Computed values

tetragonal AsPu5S4 [#87] was studied in r²SCAN, where its elongation of the Wulff shape equals 1, its degree of flatness of the equilibrium particle shape equals 1, its weighted surface energy of the Wulff shape equals 0.78 J/m^2, its E_f of a 5 nm nanoparticle equals -1.868 eV atom⁻¹, its sphericity (Wulff construction) equals 0.81 and its proportion of the equilibrium crystal habit covered by {001} faces equals 34 %.
orthorhombic Mn3Ni5 [#65] was studied in r²SCAN, where its elongation of the Wulff shape equals 1, its degree of flatness of the equilibrium particle shape equals 1.03, its weighted surface energy of the Wulff shape equals 2.28 J/m^2, its E_f of a 5 nm nanoparticle equals -0.013 eV atom⁻¹ and its sphericity (Wulff construction) equals 0.95.
Within r2SCAN+rVV10, orthorhombic Bi2Ca3O [#63] is found to have an elongation of the Wulff shape of 1.08, a degree of flatness of the equilibrium particle shape of 1.13, a surface area fraction of the dominant form on the equilibrium crystal shape of 26 %, a weighted surface energy of the Wulff shape of 0.721 J/m^2, an E_f of a 5 nm nanoparticle of -1.543 eV atom⁻¹ and a sphericity (Wulff construction) of 0.94.